DFT results

At the r²SCAN level, Ca2Pd5Ge2 (P4/mmm) shows a unscreened plasma energy of free electrons of 4.42 eV, a least unscreened plasma energy over polarisations of 4.35 eV, a lowest plasmon of 10.96 eV, a plasmonic quality −ε1/ε2 at 633 nm of 0.47, a sunlight absorbed by an opaque piece of 36 % and a daylight through a 10 nm film of 29 %.